Simulation summary

Formula & Symmetry & Case & Functional & Remark & Result \\
\hline
Al$_2$InBiSe$_6$ & #15 & - & r²SCAN+rVV10 shifted to the HSE06 gap & - & calculated onset above band gap 0.45 eV; onset of direct absorption at 10 per μm 2.31 eV; direct absorption at 589 nm 1.2 per μm; efficiency of an ideal solar cell 0.5 μm thick by direct absorption 15.4 % \\
alpha-TiNBr & Pmmn & Nb on Ti's site & DFT-HSE06 & further charges may be stable & transition level above valence band (+1/0) 1.59 eV; transition level below conduction band (+1/0) 0.01 eV \\
Ru$_4$Ta$_3$Zr & #47 & - & DFT-r2SCAN & - & net moment 0.2 μB/atom \\
HgCu$_2$SiSe$_3$S & #8 & - & DFT-r2SCAN & - & energy of formation -0.4 eV/atom \\
Al$_2$BaGe$_2$ & #164 & (11$\bar{2}$0) surface plane & DFT-r2SCAN & - & surface energy 0.7 J/m2 \\
Zn$_8$Au$_4$Ag & #25 & - & DFT-r2SCAN & - & field gradient's asymmetry (Ag) 0.96 \\
CuAu3 & Pm-3m & - & DFT-r2SCAN & - & net moment 0.0 μB/atom \\
YInSc$_2$N$_4$ & #65 & - & PET-OMat-S (machine-learned potential) & - & volume 13 Å³/atom \\
half-Heusler TiPtSn & F-43m & start: r²SCAN & GW (G0W0 from r²SCAN) & - & calculated band gap 1.0 eV \\
film of R$\bar{3}$m RbLuS$_2$ (10$\bar{1}$4) on P$\bar{4}$m2 AlGaAs$_2$ (100) [zincblende (110)] & - & - & r²SCAN+rVV10 & - & work of separation 0.73 J/m²; shortest distance across 2.33 Å; interface dipole -1.65 eV \\
AlHfAu$_2$ & #225 & - & PET-OMATPES (a learned potential that was trained on r²SCAN), at its own relaxed structure and not DFT's & - & energy of formation -0.5 eV/atom \\
CuCNTe & #186 & - & DFT-PBEsol & doubtful & lowest optical phonon at the zone centre (negative if imaginary) 18.18 cm⁻¹; mean lattice thermal conductivity at 300 K 4.899 W/(m K); lattice thermal conductivity across the c axis at 300 K 4.115 W/(m K); lattice thermal conductivity along the c axis at 300 K 6.468 W/(m K); mean lattice thermal conductivity at 300 K with a single isotope of each element 4.943 W/(m K) \\
YAgS$_2$O$_8$ & #11 & - & DFT-r2SCAN & - & shear modulus 14.3 GPa; Young's modulus 39.0 GPa; Poisson ratio 0.36; density 4.04 g/cm³; hydrostatic bulk modulus 39.1 GPa; universal anisotropy index 5.6 \\
Y3Pt5Si & Imma & - & DFT-r2SCAN & - & unscreened plasma energy of free electrons 3.23 eV; least unscreened plasma energy over polarisations 2.61 eV; lowest plasmon 13.72 eV; plasmonic quality −ε1/ε2 at 633 nm 0.09; sunlight absorbed by an opaque piece 43 %; daylight through a 10 nm film 30 % \\
Sr$_3$Cs$_2$Cl$_8$ & #12 & - & r²SCAN+rVV10 & - & field gradient Vzz (Cs) -3.70 ×10²¹ V/m²; field gradient's asymmetry (Cs) 0.30; quadrupole coupling size (Cs) 0.307 MHz; highest NQR line (Cs) 0.065 MHz \\
Fr2Pd3Te4 & Fmmm & - & r²SCAN+rVV10 & - & energy of formation -0.7 eV/atom \\
KCrS$_2$O$_8$ & #147 & - & r²SCAN+U & - & rms displacement at 298 K (O, c) 0.124 Å; rms displacement at 298 K (O, perpendicular to c) 0.102 Å \\
Ba$_5$P$_9$ & #43 & - & r²SCAN+rVV10 & - & rms displacement along one axis at 0 K (Ba) 0.043 Å; rms displacement along one axis at 0 K (P) 0.059 Å \\